Simulation summary

Cd2Hg2S3Se (No. 25) | r2SCAN | minimum optical phonon frequency ω_min at the Γ point (imaginary modes negative) 21.56 1/cm | direction-averaged lattice contribution to the thermal conductivity at 300 K 1.198 W m-1 K-1 | average lattice thermal conductivity of the isotopically pure crystal at 300 K 1.206 W m-1 K-1
Cl8O2Se2Sn (No. 15) | r2SCAN+rVV10 | ΔHf -0.86 eV/atom